Computed values

We ran r²SCAN on Zr2NiGa2 (space group C2/m) and found that its g(E$_{F}$) is 0.75 per eV per atom.